Computed values

1. InTiNb2O6 [P63/mcm]: r²SCAN magnetic moment 0.00 μB/formula unit
2. Dy2WO6 [#15]: r²SCAN (remark: 4f moments left out) total spin moment per formula unit 0.00 μB
3. BaCrH8 [#119]: r²SCAN net moment 0.00 μB/formula unit
4. Tb4Zn13 [#229]: r²SCAN (remark: 4f moments left out) total magnetic moment 0.00 μB per formula unit
5. Lu2Mn2O5 [Pnnm]: r2SCAN+U magnetic moment 0.00 μB/formula unit
6. HgZn3Si4As8 [#81]: r2SCANh magnetic moment 0.00 μB per formula unit
7. CsPt4P [#123]: r²SCAN total magnetic moment 0.00 μB/formula unit
8. Co4Cu3 [#139]: GGA-PBEsol (remark: another spin order may be lower) total spin moment 5.95 μB per formula unit
9. YRhZn [Pnma]: r²SCAN magnetic moment 0.00 μB/formula unit
10. Fe2Al [#139]: r²SCAN net magnetic moment 4.90 μB/formula unit
11. Ta7Fe9Sb8 [F-43m]: r²SCAN magnetic moment 3.00 μB per formula unit
12. Ca3Mn2O7 [I4/mmm]: GGA-PBEsol (remark: not the ground state) magnetic moment 6.0 μB per formula unit
13. ThMgIn [#189]: r²SCAN net moment per formula unit 0.00 μB
14. LiY4RhSi4 [#11]: r²SCAN net moment 0.64 μB/formula unit
15. NaGaTeS [Ima2]: r2SCAN+rVV10 net moment 0.00 μB per formula unit
16. Rh2VGa [#139]: r²SCAN total magnetic moment 0.46 μB per formula unit
17. Sr2GaPbN [P21/m]: r2SCAN+rVV10 magnetic moment 0.00 μB per formula unit
18. K2BeAs2 [C2/c]: HSEsol magnetic moment per formula unit 0.00 μB
19. GaBAs2 [I-42d]: r²SCAN magnetic moment per formula unit 0.00 μB
20. CsRu2As2 [I4/mmm]: r²SCAN magnetic moment per formula unit 0.00 μB
21. Rb2CuBr3Cl [#38]: GGA-PBEsol (remark: not the ground state) net magnetic moment 0.94 μB/formula unit
22. Hg3InAs3Se9 [#23]: r2SCAN+rVV10 total spin moment 0.00 μB/formula unit
23. Rb4Mg3Hg3Te8 [#5]: r2SCAN+rVV10 total spin moment 0.00 μB per formula unit
24. MnAuF6 [#139]: r2SCAN+U total magnetic moment 0.00 μB/formula unit